At the rev-vdW-DF2 level, Bi substituting for Hf (next to 6 Se) in Hf2SSe3 (P3m1) (1 in 8) shows a theoretical gap between filled and empty levels of 0.000 eV. At the HSE06 level, Cl$_{4}$Fr$_{2}$Sn (I4/mmm) (remark: without LO-TO splitting) shows a top optical phonon of 183 cm⁻¹. At the r2SCAN+U level, Mn$_{5}$O$_{24}$P$_{6}$Ti (P1) shows a field gradient Vzz (Ti) of 0.53 ×10²¹ V/m², a field gradient's asymmetry (Ti) of 0.56, a quadrupole coupling size (Ti) of 3.14 MHz and a highest NQR line (Ti) of 0.650 MHz. At the PBEsol level, Sr3In4Al2 (C2/m) shows an energy of formation of -0.39 eV per atom. According to r2SCAN, BaSr2In6O12 (P-6) has a nearest neighbours (In–O) of 2.16 Å, a nearest neighbours (Sr–O) of 2.48 Å and a nearest neighbours (Ba–O) of 2.73 Å. According to r2SCAN, the (10-10) surface of beta-Nb2C (P-31m) (20.2 Å film) has a work function of 3.51 eV. According to HSE06, P on La's site in amorphous La2Si2O7 (mean over sites) (remark: this method failed its lab check; a learned potential made the glass) has an effective correlation energy U (charge +1) of -2.35 eV and an effective correlation energy U (charge 0) of 2.72 eV. At the r2SCAN level, the (1-10) surface of WMoO4 (P-1) shows a work function of 4.97 eV. At the r2SCAN+rVV10 level, HgO$_{6}$Pb$_{2}$S (P$\bar{1}$) shows a hole mass (at 11° from c) of 1.4 m_e, a hole mass (at 11° from a) of 3.2 m_e and a hole mass (at 3° from the normal to the ac plane) of 23 m_e. According to r2SCAN, Sr2CaRhO6 (P21/c) has a net moment of 0.00 μB per atom. According to r2SCAN, AlNi$_{2}$Zn (P4/mmm) has a shear modulus of 52.2 GPa, a Young's modulus of 142 GPa, a Poisson ratio of 0.36, a density of 7.47 g/cm³, a hydrostatic bulk modulus of 173 GPa and a universal anisotropy index of 13. At the r2SCAN+rVV10 level, Br$_{2}$Po$_{2}$Th (C2/m) shows a rms displacement along one axis at 0 K (Th) of 0.034 Å, a rms displacement along one axis at 0 K (Po) of 0.038 Å and a rms displacement along one axis at 0 K (Br) of 0.051 Å. At the r2SCAN level, CaNOY (P4/mmm) shows a mean Bader charge (Ca) of 1.48 e, a mean Bader charge (Y) of 2.01 e, a mean Bader charge (O) of -1.52 e and a mean Bader charge (N) of -1.98 e. At the r2SCAN level, BSbSc$_{3}$ (Pm$\bar{3}$m) shows an energy of formation of -0.75 eV per atom. At the HSE06 level, YNiHf2N4 (Cmcm) shows a sizes of the largest moments within atomic spheres (Ni) of 0.87 μB. At the r2SCAN shifted to the HSE06 gap + spin-orbit coupling level, Ac$_{2}$O$_{2}$Te (I4/mmm) shows a refractive index at long wavelengths of 2.37, an electronic permittivity of 5.61, a refractive index at 589 nm of 2.51, a birefringence at long wavelengths of 0.110, a birefringence at 589 nm of 0.175 and an onset of direct absorption at 1 per μm of 2.77 eV. At the r2SCAN+rVV10 level, C$_{8}$H$_{8}$BrNO$_{2}$ (P2$_{1}$) shows a bulk over shear modulus of 2.33, a longitudinal sound speed of 3.22 km/s, a transverse sound speed of 1.68 km/s, a mean sound speed of 1.88 km/s, a Debye temperature of 259 K and a minimum lattice thermal conductivity of 0.78 W/(m K). According to r2SCAN, Ag$_{6}$BaCa$_{5}$ (Cmmm) has a unscreened plasma energy of free electrons of 4.60 eV, a least unscreened plasma energy over polarisations of 4.49 eV, a lowest plasmon of 7.07 eV, a plasmonic quality −ε1/ε2 at 633 nm of 0.23, a sunlight absorbed by an opaque piece of 35 % and a daylight through a 10 nm film of 41 %. According to r2SCAN+rVV10 with HSE06 band edges, MgF$_{2}$(100) deposited on rhombohedral Al$_{2}$O$_{3}$(01$\bar{1}$2) has a valence offset (film less substrate) of -2.38 eV and a conduction offset (film less substrate) of -0.94 eV. According to PET-MAD-S 1.6 (machine-learned potential), NiSi (Pmmn) (on the lattice of NiAl) has a lowest optical phonon at the zone centre (negative if imaginary) of 61.21 cm⁻¹. According to r2SCAN, AgIrO$_{6}$Te (P$\bar{3}$1c) (at 600 K) has a lattice thermal conductivity (a) of 3.8 W/(m K), a lattice thermal conductivity (b) of 3.8 W/(m K) and a lattice thermal conductivity (c) of 0.85 W/(m K). At the PBEsol level, MnPdPt$_{2}$Ru$_{8}$ (Amm2) (on the lattice of MnFe8Pt2Pd) shows a density of states within about 0.4 eV of the Fermi level of 0.968 states/eV per atom, a spin polarisation near the Fermi level of 1.51 % and a largest spin moment on one atom of 1.954 μB. At the r2SCAN+rVV10 level, the interface between Au(111) and ZrSiO$_{4}$(101) (zircon structure) (remark: this method failed a lab check: a work of adhesion's change between two substrates) shows a work of separation of 0.89 J/m², a work of adhesion (at most twice the metal's surface energy) of 0.89 J/m² and a contact angle of 106 degrees. According to r2SCAN, AuSbY (P6$_{3}$/mmc) has a field gradient Vzz (Sb) of -8.31 ×10²¹ V/m², a field gradient's asymmetry (Sb) of 0.00, a quadrupole coupling size (Sb) of 109 MHz and a highest NQR line (Sb) of 32.7 MHz. According to r2SCAN, Fe$_{5}$RhTi$_{6}$ (Cmmm) has a mean Bader charge (Ti) of 1.29 e, a mean Bader charge (Fe) of -1.19 e and a mean Bader charge (Rh) of -1.79 e. At the r2SCAN level, AlCuInLiTe$_{4}$ (I$\bar{4}$) (+3% uniaxial strain along [110]) (remark: without LO-TO splitting) shows a top optical phonon of 341 cm⁻¹. At the r2SCAN level, CaMg$_{2}$NpO$_{6}$ (R3) shows a sizes of spin moments (with spin-orbit coupling, Np) of 0.96 μB and a net spin moment (with spin-orbit coupling) of 0.95 μB per formula unit. At the r2SCAN+SOC level, Br$_{2}$Cl$_{4}$K$_{2}$Mo (I4/mmm) shows a density of states within about 0.2 eV of the Fermi level of 0.199 states/eV per atom, a largest spin moment on one atom of 1.696 μB and a largest orbital moment on one atom, in size of 0.020 μB. At the PBEsol level, AuK$_{5}$P$_{2}$ (R$\bar{3}$m) (remark: without LO-TO splitting) shows a top optical phonon of 309 cm⁻¹. At the r2SCAN+rVV10 level, F$_{12}$GeTe$_{2}$ (Pnnm) shows a nearest neighbours (Ge–F) of 1.79 Å and a nearest neighbours (Te–F) of 1.86 Å. At the r2SCAN with HSE06 band edges level, C on O's site in KScO2 (R-3m) (remark: further charges may be stable) shows an emission width at 300 K (electron capture at charge +4) of 0.80 eV. At the r2SCAN+rVV10 level, BiInSn$_{2}$ (Pmmn) shows an electrons per atom (filled shells, In 5s) of 1.3, a band centre from the Fermi level (filled shells, In 5s) of -4.98 eV, an electrons per atom (filled shells, In 5p) of 1.8, an electrons per atom (filled shells, Sn 5s) of 1.6, a band centre from the Fermi level (filled shells, Sn 5s) of -6.85 eV and an electrons per atom (filled shells, Sn 5p) of 2.4.